Computed values

With PET-OMAD-S (machine-learned potential), we obtain for In4AlN3P2 in Cm, #8 a unit cell volume (Z = 2) of 352.4 Å³ and a volume per atom of 17.62 Å³.
With r2SCAN+D3(BJ), we obtain for InSbSe2Te in R3m, #160 a volume of the conventional unit cell (hexagonal axes) of 418.3 Å³ and a number of formula units Z of 3.
Calculations on VAsO4 in I41md, #109 with hybrid DFT (HSE06) yield a cell volume of 232.1 Å³ and a number of formula units Z of 4.
Calculations on NaAgSc2Te2Se2 in P4/mmm with DFT-PBE yield a volume of the unit cell of 194.3 Å³ and a number of atoms in the cell of 8.
Calculations on VAlO3 in R-3, #148 with PBE+U yield a volume of the conventional unit cell (hexagonal axes, 30 atoms) of 292.2 Å³.
With DFT (r2SCAN), we obtain for Pb2SnCd2Te5 in R3m, #160 a unit-cell volume (hexagonal axes) of 945.9 Å³ and a number of formula units Z of 3.
With DFT (LDA), we obtain for ScAlSb2 in P4/mmm a unit cell volume (4 atoms) of 94.02 Å³ and a volume per atom of 23.51 Å³.
With DFT (r2SCAN), we obtain for Ti4WCo3 in P4/mmm, #123 a unit cell volume (8 atoms) of 109.4 Å³.
With DFT (r2SCAN), we obtain for alpha-TiCr2 a unit-cell volume (Z = 8) of 317.5 Å³.
Calculations on LiSr3IrO6 in C2/c, #15 with DFT (r2SCAN) yield a cell volume V of 596.6 Å³ and a number of formula units Z of 4.
Calculations on Fe5Ir6Ga in Cmmm, #65 with DFT (r2SCAN) yield a conventional cell volume of 323.3 Å³ and a number of formula units Z of 2.
With rev-vdW-DF2, we obtain for Sb7Te13 in P-3m1, #164 a cell volume V (20 atoms) of 652.4 Å³ and a volume per atom of 32.62 Å³.
With DFT-PBEsol, we obtain for AgSi4 in Fmmm, #69 a volume of the unit cell of 346.9 Å³, a number of formula units Z of 4 and a volume per atom of 17.34 Å³.
With SevenNet-l3i5 (machine-learned potential), we obtain for Pb4Sn2Sb2O13 in Imm2, #44 a unit cell volume (42 atoms) of 619.7 Å³.
With DFT (r2SCAN), we obtain for Pd6PtCu in Fm-3m, #225 a unit-cell volume (Z = 4) of 467.2 Å³ and a volume per atom of 14.60 Å³.
With DFT-PBEsol, we obtain for Pb4S3Te in Amm2 a cell volume V of 442.8 Å³ and a number of formula units Z of 2.
With DFT-PBEsol, we obtain for InSnAs in F-43m a conventional cell volume of 332.5 Å³ and a number of formula units Z of 4.
With r2SCAN+D3(BJ), we obtain for HBr in I4mm, #107 (remark: doubtful) a volume of the conventional unit cell of 94.26 Å³, a number of formula units Z of 2 and a volume per atom of 23.56 Å³.
With DFT-PBE, we obtain for Cs2NaScI6 in Fm-3m, #225 a cell volume (Z = 4) of 1821 Å³.
With DFT (r2SCAN), we obtain for Cs4TlPb3F12 in Im-3m, #229 a cell volume V of 886.8 Å³ and a number of formula units Z of 2.
With r2SCAN+rVV10, we obtain for CaAl3(NO2)F12 in R-3m a unit cell volume (hexagonal axes, 57 atoms) of 802.0 Å³ and a volume per atom of 14.07 Å³.
With DFT (LDA), we obtain for B2 LiMg a unit-cell volume (Z = 1) of 38.02 Å³ and a volume per atom of 19.01 Å³.
Calculations on NiIr3 in Pm-3m, #221 with DFT (r2SCAN) yield a cell volume (4 atoms) of 54.10 Å³.
With SevenNet-0 (machine-learned potential), we obtain for TiO2 in Cmc21, #36 a volume of the conventional unit cell (Z = 8) of 593.8 Å³.
Calculations on Ta3Mo4 in R-3m, #166 with EAM (force field) yield a unit cell volume (hexagonal axes, 21 atoms) of 347.7 Å³.
Calculations on InB2N3 in Cmc21, #36 with DFT-PBEsol yield a unit cell volume of 195.3 Å³ and a number of formula units Z of 4.
Calculations on In2PAs in P3m1, #156 with MACE-MPA-0+D3(BJ) (machine-learned potential) yield a unit cell volume of 108.8 Å³ and a number of formula units Z of 1.
Calculations on Li18Ge4O17 in I-4, #82 with DFT (r2SCAN) yield a unit-cell volume of 740.2 Å³, a number of formula units Z of 2 and a volume per atom of 9.490 Å³.
With DFT-PBEsol, we obtain for NiAuSn4 in P4/mmm, #123 a cell volume V (6 atoms) of 134.0 Å³.
Calculations on Sn7Si in I-42m with PET-OMAD-S (machine-learned potential) yield a volume of the conventional unit cell of 407.5 Å³ and a number of formula units Z of 2.
Calculations on CdZnSi2As4 in I-4 with DFT (r2SCAN) yield a conventional cell volume of 362.7 Å³, a number of formula units Z of 2 and a volume per atom of 22.67 Å³.
Calculations on TaNbC2 in P-6m2, #187 with DFT-PBE yield a unit cell volume of 46.15 Å³ and a number of formula units Z of 1.